{"formula": "In3Pd2", "sg": "#164", "xc": "PET-MAD-S 1.6 (machine-learned potential)", "unit-cell volume [Å³]": 99.65, "number of formula units Z": 1}
{"formula": "NiFe2Te3", "sg": "#167", "xc": "SevenNet-0 (machine-learned potential)", "unit cell volume (hexagonal axes, Z = 6) [Å³]": 654.1}
{"formula": "SnNa2As2", "sg": "#164", "xc": "TPSS", "cell volume (Z = 1) [Å³]": 124.4}
{"formula": "CuPdSrAsSb", "sg": "#129", "xc": "PET-OMat-S (machine-learned potential)", "volume of the unit cell [Å³]": 214.4, "number of formula units Z": 2}
{"formula": "Pt4Sr2Si3", "sg": "#119", "xc": "DFT-r2SCAN", "cell volume V [Å³]": 351.0, "number of formula units Z": 2, "volume per atom [Å³]": 19.50}
{"formula": "Pt2ScGe", "sg": "#63", "xc": "PET-OMAD-S (machine-learned potential)", "unit cell volume (16 atoms) [Å³]": 261.1, "volume per atom [Å³]": 16.32}
{"formula": "Ru2Gd", "sg": "#227", "xc": "DFT-HSE06", "remark": "not the ground state", "volume of the unit cell [Å³]": 423.6, "number of atoms in the cell": 24}
{"formula": "Hf6BaN8", "sg": "#13", "xc": "r2SCAN+rVV10", "conventional cell volume (Z = 2) [Å³]": 422.1}
{"formula": "Ba3AsSb", "sg": "#221", "xc": "vdW-DF-C09", "unit-cell volume (5 atoms) [Å³]": 224.9, "volume per atom [Å³]": 44.99}
{"formula": "Mg2ScPb", "sg": "P4/mmm", "xc": "DFT (LDA)", "volume of the conventional unit cell (Z = 1) [Å³]": 86.08}
{"formula": "Pt3NiS4", "sg": "#69", "xc": "PET-OMat-S (machine-learned potential)", "volume of the unit cell [Å³]": 582.3, "number of atoms in the cell": 32}
{"formula": "Al4Ni2PtRu", "sg": "#99", "xc": "DFT-PBEsol", "volume of the unit cell [Å³]": 102.1, "number of formula units Z": 1}
{"formula": "vacancy-ordered double perovskite SnCs2I6", "xc": "r2SCAN+rVV10", "unit cell volume [Å³]": 1566, "number of atoms in the cell": 36}
{"formula": "Al2CaP2", "sg": "#166", "xc": "DFT-r2SCAN", "unit cell volume (hexagonal axes) [Å³]": 320.6, "number of atoms in the cell": 15}
{"formula": "Ti3Ga", "sg": "Pmmn", "xc": "PET-OMat-S (machine-learned potential)", "cell volume [Å³]": 131.6, "number of atoms in the cell": 8}
{"formula": "KMg(CO3)(HCO3)", "sg": "P1", "xc": "DFT-r2SCAN", "volume of the conventional unit cell [Å³]": 134.8, "number of atoms in the cell": 11}